crystal; space group; system; method; remark; result
triclinic C14H6K2O18Tb2; P-1; (001)-oriented surface, outermost layer O, subsurface O and C, from the bulk band edges; HSE06 hybrid DFT; 4f levels left out; surface electron affinity 3.42 eV
tetragonal ordered Ge0.2Si0.8; I-4m2; at 1 GPa; DFT (PBEsol); without LO-TO splitting; highest zone-center phonon 499 cm-1